DFT results

HSE06 hybrid DFT run on potassium metagallate (KGaO2) (I-42d, #122) finished: total spin moment per formula unit = 0.00 μB
revTPSS run on cubic cobalt(II) oxide (Fm-3m, #225) (remark: in its own antiferromagnetic order) finished: magnetic moment per formula unit = 0.00 μB
r2SCAN+rVV10 run on Li3Mg5PbSb3 (R3m, #160) finished: magnetic moment per formula unit = 0.00 μB
r2SCAN+rVV10 run on NiAuSn2Bi4 (Pmn21, #31) finished: magnetic moment = 0.00 μB per formula unit
r2SCAN meta-GGA run on KCaH3 (Pnma, #62) finished: net moment per formula unit = 0.00 μB
r2SCAN meta-GGA run on Mg5MnAg6 (Immm, #71) finished: total spin moment = 0.00 μB/formula unit
WC run on chromium(III) selenide (Cr2Se3) (R-3, #148) finished: total spin moment = 0.00 μB per formula unit
DFT-LDA run on UAgP2 (I4/mmm) (remark: another spin order may be lower) finished: total magnetic moment per formula unit = 1.07 μB
r2SCAN+rVV10 run on VMoSe4 (P-6m2, #187) finished: magnetic moment = 0.99 μB/formula unit
DFT (PBE) run on Cs3HoTe3 (C2/m) (remark: 4f moments left out) finished: net magnetic moment = 0.00 μB per formula unit
r2SCAN meta-GGA run on iron distannide (FeSn2) (P4/mmm, #123) (remark: another spin order may be lower) finished: total spin moment = 2.08 μB/formula unit
r2SCAN+U run on Ni3NbO6 (R-3, #148) (remark: the magnetic order is undecided) finished: net moment per formula unit = 2.0 μB